Computed values

When MnZrCa$_{2}$O$_{6}$ (Fm$\bar{3}$m) is calculated with SCAN (remark: not the ground state), the net magnetic moment μ is 0.30 Bohr magnetons per atom. We ran r2SCAN+rVV10 on Sn2TaO6 (P2/c) and found that its net magnetic moment μ is 0.00 Bohr magnetons per atom. When Zr$_{2}$S$_{5}$ (C2/m) is calculated with r2SCAN+rVV10, the net magnetic moment μ is 0.00 Bohr magnetons per atom. When CrTlTeO$_{6}$ (P$\bar{3}$1c) is calculated with DFT (r2SCAN), the net magnetic moment μ is 0.00 Bohr magnetons per atom.